{"formula": "La8CoAl2", "sg": "C2/m", "xc": "r²SCAN", "convex hull distance ΔE_hull [meV atom⁻¹]": 30, "cohesive energy [eV per atom]": 4.12, "DOS at the Fermi level [per eV per atom]": 0.92, "bare Sommerfeld coefficient [mJ/(mol K²)]": 24.0, "mass density [g/cm3]": 6.17}
{"formula": "SrZn₂Ga₂", "sg": "I4/mmm, No. 139", "xc": "r²SCAN", "convex hull distance ΔE_hull [meV atom⁻¹]": 38, "cohesive energy [eV per atom]": 2.46, "DOS at the Fermi level [per eV per atom]": 0.35, "bare Sommerfeld coefficient [mJ/(mol K²)]": 4.20, "mass density [g/cm3]": 5.89}